crystal, space group, functional, result
C18H17IO3, P21, r2SCAN+rVV10, volume of the conventional unit cell 765.2 Å³; number of formula units Z 2; volume per atom 9.810 Å³
Mg₂GeSe₄, #62, OFR2, cell volume 653.5 Å³; number of formula units Z 4
CsPbHBr₂, #123, PBE+D3, unit cell volume (Z = 1) 173.8 Å³
TiAgAl, #71, PET-OMAD-S (machine-learned potential), volume of the unit cell (Z = 4) 192.8 Å³
TaVTc₂, #225, r²SCAN, unit cell volume 237.1 Å³; number of atoms in the cell 16
Ba3Sr3La2In8, I4/mmm, r²SCAN, unit cell volume 1113 Å³; number of atoms in the cell 32
Zn₄S₃Se, #156, GGA-PBE, unit cell volume 168.3 Å³; number of atoms in the cell 8
B4N3P, Imm2, GFN1-xTB (tight binding), conventional cell volume 164.6 Å³; number of atoms in the cell 16; volume per atom 10.29 Å³
CdSn₂ZnTe₄, #12, HSE, conventional cell volume 460.8 Å³; number of formula units Z 2
LaMoSbO₆, #113, r2SCAN+rVV10, volume of the unit cell 277.7 Å³; number of atoms in the cell 18; volume per atom 15.43 Å³
CrCS, #31, SCAN, cell volume 67.39 Å³; number of formula units Z 2; volume per atom 11.23 Å³
CdPbSe₂, #26, SG4, cell volume (Z = 2) 251.9 Å³
Ta₂TiW₃Mo₁₀, #47, MACE-MPA-0 (machine-learned potential), unit-cell volume 258.0 Å³; number of formula units Z 1; volume per atom 16.12 Å³
LuFe4Ge2, Pnnm, r²SCAN, conventional cell volume 204.8 Å³; number of formula units Z 2
Bi2S3, P21/m, GGA-PBEsol, unit-cell volume 281.7 Å³; number of formula units Z 2
TlBiO₃, #148, vdW-DF3-opt2, "conventional cell volume (hexagonal axes, 30 atoms) 567.0 Å³"